r²SCAN run on MgFeO₂ (space group C2/m, #12) (remark: not the ground state) finished: unit cell volume (Z = 2) = 76.23 Å³, volume per atom = 9.529 Å³
HSEsol run on AlSb (space group F4̄3m, #216) finished: cell volume (8 atoms) = 230.3 Å³, volume per atom = 28.79 Å³
PET-OMat-S (machine-learned potential) run on RhCu₄Al₅ (space group P4/mmm, #123) finished: cell volume = 133.1 Å³, number of formula units Z = 1, volume per atom = 13.31 Å³
r²SCAN run on BaFe₂Se₃ (space group Pmc2₁, #26) finished: cell volume V = 610.3 Å³, number of formula units Z = 4